Calculated properties

According to r2SCAN meta-GGA, perovskite potassium copper fluoride (I4/mcm) (300 K) has a lattice thermal conductivity (kL) of 2.0 W/m-K, an isotopically pure lattice thermal conductivity of 2.0 W/m-K, a lattice contribution to the thermal conductivity with 100 nm grains of 1.9 W/m-K, a phononic thermal diffusivity of 0.73 mm²/s, a constant-volume heat capacity of 2.79 MJ/(m³ K) and an anharmonic phonon linewidth as a percentage of phonon frequency (weighted by heat capacity) of 6.1.
At the r2SCAN+rVV10 level, the (20-1) surface of WGa15Ge4Sb8Te4 (Cm) (remark: perhaps lowered by a distortion) shows a surface energy σ of 0.7 J m⁻².
At the HSE06 hybrid DFT level, V_{F} in AuOF (R-3) shows a (+1/0) level relative to the valence band maximum of 1.25 eV, a (+1/0) level's depth below the conduction band minimum of 1.98 eV, a (0/−1) level relative to the valence band maximum of 2.84 eV and a (0/−1) level's depth below the conduction band minimum of 0.39 eV.
According to r2SCAN meta-GGA, Fe2CoZnN (P4/mmm) has an electric field gradient Vzz at Zn of -0.08 ×10²¹ V/m², an EFG asymmetry parameter η at the Zn site of 0.00, a magnitude of the Zn quadrupole coupling constant of 0.223 MHz, a highest pure quadrupole resonance frequency of zinc of 0.067 MHz, an electric field gradient Vzz at N of 0.64 ×10²¹ V/m² and an EFG asymmetry parameter η at the N site of 0.00.
According to r2SCAN meta-GGA, NiCu3 (Cmmm) (remark: the magnetic order is undecided) has a maximum on-site magnetic moment of 0.40 μB, a magnetisation μ0M of 0.09 T, a Fermi-level spin polarization magnitude of 21 % and an energy gain of the FM state over the most stable alternative spin configuration of 0.0 meV per magnetic atom.
According to r2SCAN meta-GGA, MoNi6Sb (Pmm2) has a rigidity modulus of 75.7 GPa, a Young modulus of 204 GPa, a lateral contraction ratio ν of 0.35, a density ρ of 9.85 g/cm3, a hydrostatic bulk modulus of 219 GPa and a universal anisotropy index A^U of 0.39.
At the r2SCAN meta-GGA level, LiCaNdF6 (P3) shows a rigidity modulus of 40 GPa and a Young modulus of 102 GPa.
At the r2SCAN+rVV10 level, Sr2Ca3As3 (P6_3/mcm) shows a density ρ of 3.77 g/cm3, an E_hull (compound itself excluded from the hull) of 18 meV per atom, a cohesive energy of 3.76 eV per atom and a N(EF) of 0.09 per eV per atom.
At the r2SCAN meta-GGA level, Ti2WO (P4/nmm) shows a bulk elastic modulus of 204 GPa.
According to DFT (PBEsol), VSnS3Se (Ima2) (+1% (001) biaxial strain) has a mean density of states in a window of roughly ±0.4 eV centred on EF of 0.515 states/eV per atom, a spin polarisation near the Fermi level of 27.06 %, a largest atomic spin magnetic moment of 0.756 μB, an energy relative to the unstrained structure of 0.839 meV per atom and a mean in-plane stress (negative in compression) of 0.620 GPa.
At the r2SCAN with HSE06 band edges level, Nb_{i} in CuNb3O8 (P2_1/c) (at the chemical potential limit most favorable to the defect) shows a formation energy in the +1 charge state with the Fermi level at the valence band maximum of 5.82 eV, a formation energy in the 0 charge state with the Fermi level at the valence band maximum of 7.16 eV and a formation energy in the -1 charge state with the Fermi level at the valence band maximum of 8.55 eV.
According to r2SCAN meta-GGA, the (312) surface plane of Cu2CdIn2Se5 (Cm) has a surface energy σ of 0.4 J m⁻².